Simulation summary

Compound	Symmetry	Functional	Remark	Result
tetragonal Ge2STe	No. 123	CHGNet 0.3.0 (machine-learned potential)	-	volume of the conventional unit cell 95.91 Å³; number of formula units Z 1
orthorhombic InGaS2Se	No. 36	r2SCAN+D3(BJ)	-	unit-cell volume (20 atoms) 466.1 Å³
rhombohedral Na2BaAg2Sb2	No. 166	r2SCAN+rVV10	-	conventional cell volume (hexagonal axes) 575.0 Å³; number of formula units Z 3; volume per atom 27.38 Å³
rhombohedral RuCoNiPdSi8	No. 160	DFT (PBEsol)	-	conventional cell volume (hexagonal axes, Z = 3) 506.9 Å³
tetragonal Co2RuAl3	No. 123	r2SCAN meta-GGA	-	unit cell volume (Z = 1) 72.48 Å³; volume per atom 12.08 Å³
trigonal Hg3ZnS2Te2	No. 156	DFT-LDA	-	volume of the unit cell 217.2 Å³; number of atoms in the cell 8
tetragonal SrCu3Si	No. 129	r2SCAN meta-GGA	-	volume of the conventional unit cell 175.2 Å³; number of formula units Z 2
Ca2Nb2O7	P21	r2SCAN meta-GGA	-	unit cell volume (44 atoms) 559.7 Å³; volume per atom 12.72 Å³
Cu4AgCl5	Immm	PET-OMat-S (machine-learned potential)	-	cell volume 360.2 Å³; number of formula units Z 2
orthorhombic In2AlBAs4	No. 38	DFT (PBEsol)	-	volume of the unit cell (Z = 2) 364.5 Å³
monoclinic Au2Ga2Te3Se	No. 5	PET-OMat-S (machine-learned potential)	-	unit cell volume 476.2 Å³; number of atoms in the cell 16
tetragonal LaIrGe	No. 109	r2SCAN meta-GGA	-	unit cell volume 272.4 Å³; number of formula units Z 4
cubic AgBaIrH6	No. 216	revTPSS	-	volume of the unit cell (36 atoms) 426.8 Å³
hexagonal LaSi2	No. 191	r2SCAN meta-GGA	-	unit-cell volume 64.90 Å³; number of atoms in the cell 3
trigonal In2AuSn	No. 156	DFT (PBE)	-	unit cell volume 103.8 Å³; number of formula units Z 1; volume per atom 25.95 Å³
triclinic CaU2TeO10	No. 1	r2SCAN meta-GGA	-	unit cell volume 215.3 Å³; number of formula units Z 1; volume per atom 15.38 Å³
Cd3Zn2S3Se2	Imm2	r2SCAN meta-GGA	-	unit cell volume 483.6 Å³; number of atoms in the cell 20; volume per atom 24.18 Å³
monoclinic Sn2Ge2Se3Te3	No. 8	PET-OMat-S (machine-learned potential)	-	cell volume V 559.7 Å³; number of atoms in the cell 20; volume per atom 27.99 Å³
cubic Ti6AuIn	No. 200	r2SCAN meta-GGA	-	cell volume (Z = 1) 137.4 Å³
orthorhombic NbO2I	No. 40	rev-vdW-DF2	-	volume of the conventional unit cell (Z = 4) 310.4 Å³; volume per atom 19.40 Å³
triclinic Ge5NbOF15	No. 1	r2SCAN+rVV10	-	conventional cell volume (22 atoms) 302.3 Å³
orthorhombic Zr4GeO10	No. 71	DFT (PBEsol)	-	volume of the unit cell (Z = 2) 315.4 Å³; volume per atom 10.51 Å³
cubic LiMgN	No. 216	r2SCAN meta-GGA	-	volume of the conventional unit cell (12 atoms) 121.9 Å³
YAuPb	F-43m	DFT-LDA	-	volume of the unit cell (12 atoms) 297.2 Å³; volume per atom 24.77 Å³
rhombohedral GeSiCSn	No. 160	DFT (PBEsol)	-	unit cell volume (hexagonal axes) 220.6 Å³; number of atoms in the cell 12
monoclinic Ba3Ni4Sb6	No. 12	r2SCAN+rVV10	-	cell volume 675.5 Å³; number of atoms in the cell 26
orthorhombic PbSn2Te3	No. 71	DFT (PBEsol)	doubtful: it relaxed to a cell whose proportions differ from the given one's by over 8%	unit cell volume (Z = 2) 383.0 Å³
trigonal CaAg2S2	No. 164	SCAN+rVV10	-	volume of the conventional unit cell (Z = 1) 102.1 Å³
tetragonal Sr3Fe2O5I2	No. 139	PBE+D3(BJ)	-	unit cell volume (Z = 2) 435.2 Å³; volume per atom 18.13 Å³
cubic Ba2ScSbS6	No. 225	DFT-LDA	-	volume of the conventional unit cell (40 atoms) 941.1 Å³
tetragonal MgLa2Y	No. 99	DFT-LDA	-	unit cell volume (4 atoms) 117.4 Å³
orthorhombic TiCu4Al	No. 65	PET-MAD-S 1.6 (machine-learned potential)	-	unit-cell volume (Z = 2) 152.1 Å³